Calculated properties

At the r2SCAN level, Cu$_{6}$Au$_{5}$In (Cmmm) shows a reflectivity at 450 nm of 50 %, a reflectivity at 550 nm of 65 %, a reflectivity at 633 nm of 83 % and a reflectivity at 650 nm of 86 %. At the r2SCAN level, Y$_{5}$Co$_{2}$Al$_{2}$ (Pbam) shows an avg. Bader vol. (Y) of 20.0 Å^3, an avg. Bader vol. (Co) of 22.5 Å^3 and an avg. Bader vol. (Al) of 30.9 Å^3. According to AM05, Cs5K3S2Se2 (Cm) (remark: doubtful: it includes the strain energy of another functional's geometry) has an alloy formation enthalpy from the R-3m parent compounds Cs$_{4}$SSe and K$_{4}$SSe of 23.22 meV atom⁻¹. At the r²SCAN+rVV10 level, tetragonal Sr$_{3}$Ti$_{2}$O$_{7}$ (001) with a fcc Cu (100) overlayer (remark: this method failed a lab check: work of separation) shows a work of separation W$_{sep}$ of 0.908 J/m2. According to r²SCAN+rVV10, LaAgSb$_{2}$ (P4/nmm) has an avg. Bader charge (La) of 1.52 e, an avg. Bader charge (Ag) of -0.16 e and an avg. Bader charge (Sb) of -0.68 e. According to r²SCAN+U+rVV10 shifted to the HSE06 gap, CdWF$_{6}$ (C2/m) has a calculated absorption onset energy minus bandgap of 0.48 eV, a photon energy hν at the 10 per micron onset of direct absorption of 6.33 eV, a direct optical absorption coefficient α at λ = 589 nm of 0.00 per μm and a limiting efficiency of a 0.5-micrometre-thick solar cell based on the direct absorption spectrum of 4.6 %. At the DD-RSH-CAM level, N on O's site in LiGaSi2O6 (C2/c) (site 8f at 0.11 0.42 0.14) (remark: The perfect crystal gains by a distortion that a defect or a carrier set off in another calculation, so it is probably unstable at 0 K, and these numbers are for the undistorted form) shows a (+1/0) charge transition level above the VBM of 2.48 eV, a (+1/0) charge transition level below the CBM of 6.33 eV, a (0/-1) charge transition level above the VBM of 4.05 eV and a (0/-1) charge transition level below the CBM of 4.77 eV. At the r2SCAN level, Sc$_{4}$CoRu (P4/mmm) shows a magnetisation μ$_{0M}$ of 0.10 T and a spin polarisation at the Fermi level of 85 %. At the r²SCAN+rVV10 level, a-Si$_{30.5}$Al$_{3.4}$O$_{66.1}$ (remark: a learned potential made the glass; this method failed its lab check; its conductivities tend to be low) shows a κ$_{AF}$ at 300 K of 0.934 W m-1 K-1 and a thermal diffusivity D at T = 300 K of 0.556 mm²/s. At the r2SCAN level, SrTaRh$_{2}$ (P4/mmm) shows a plasma frequency of 3.97 eV, a root-mean-square Fermi velocity of 3.82 ×10⁵ m/s, a ρλ of 13.3 ×10⁻¹⁶ Ω m², an ω$_{p}$,min of 2.85 eV, a maximum plasma frequency of 4.43 eV and a resistivity scaling figure of merit ρλ for the best axis of 11.5 ×10⁻¹⁶ Ω m². At the r²SCAN+U level, EuSn$_{3}$ (Pm-3m) shows a θ$_{CW}$ of -108 K and a maximum magnon velocity of 4.1 km s⁻¹. At the r2SCAN level, Ga2Al2Sn (I4/mmm) shows a plasma frequency of 6.99 eV, a root-mean-square Fermi velocity of 11.3 ×10⁵ m/s, a ρλ of 11.9 ×10⁻¹⁶ Ω m², an ω$_{p}$,min of 5.92 eV, a maximum plasma frequency of 7.47 eV and a resistivity scaling figure of merit ρλ for the best axis of 10.6 ×10⁻¹⁶ Ω m².